DFT results

O3Pr2 in P-3m1, trigonal (-2.4% biaxial strain in the (11-20) plane) was studied in GGA-PBEsol, where its lattice strain Δd/d_0 of the (11-20) planes equals 2.386 %.

The (001) surface of Zn2Fe2OTe3 in P-4m2 (ending in half a plane of Te over Fe, Te and Fe, from the bulk band edges) was studied in r²SCAN, where its surface ionization potential (IP) equals 5.56 eV.

O3Rb3Tl in P21/c, monoclinic was studied in HSE, where its calculated direct band gap equals 2.92 eV.

BaGe2O7Ti in C2, monoclinic (at 300 K) was studied in r²SCAN, where its a-axis lattice thermal conductivity of a single 100 nm grain equals 2.9 W/mK, its grain-interior phonon thermal conductivity parallel to b at 100 nm grain size equals 2.0 W/mK and its intragranular κ_lat along the c axis (grain size 100 nm) equals 3.3 W/mK.

Within r²SCAN, PbFeIO6 in P312 is found to have a hydrostatic pressure coefficient of the energy gap of -25.3 meV/GPa, a calculated band gap volume deformation potential of 2.33 eV, a calculated direct-gap volume deformation potential a_V of 2.53 eV, a slope of ln(magnetic moment) vs. ln(volume) of 0.03 and a bulk modulus B of 92.3 GPa.

Within r2SCAN+SOC, B2MnNb in Pnma, orthorhombic is found to have a magneto-crystalline anisotropy energy density K_MCA of 0.24 MJ/m³ and a magneto-crystalline anisotropy energy E_MCA of 0.059 meV per magnetic atom.

a BaCuIrRh(11-20) slab in R3m, rhombohedral (6.5 Å film) was studied in GGA-PBEsol, where its E_surf equals 1.49 J m-2.

Bi2O12SbSc3 in P-1, triclinic was studied in r2SCAN+rVV10, where its density ρ equals 6.52 g cm⁻³, its E_compound − E_competing phases equals 31 meV per atom and its energy of cohesion equals 5.35 eV atom⁻¹.

the iridium oxide/gallium arsenide (001) interface was studied in r²SCAN, where its interfacial energy equals -1.28 J m-2.

AlAsGe2Si2 in Pmn21, orthorhombic was studied in r2SCAN+rVV10, where its density ρ equals 3.87 g cm⁻³, its E_compound − E_competing phases equals 26 meV per atom and its energy of cohesion equals 4.27 eV atom⁻¹.

A Sn-for-As substitution in As4Ba2Sr in Fdd2, orthorhombic (site 16b at 0.08 0 0.01) was studied in r2SCAN+rVV10 with HSE06 band edges, where its PL FWHM (300 K, hole capture, initial charge -1) equals 0.23 eV.

a CdO4Ra3(0001) slab in R-3c, rhombohedral was studied in r²SCAN, where its E_surf equals 0.38 J m-2.